Computed values

Ti₂RuZn in No. 123, +1% uniaxial strain parallel to [001] by HSE06 → lowest optical phonon at the zone centre (negative if imaginary) 156.3 cm⁻¹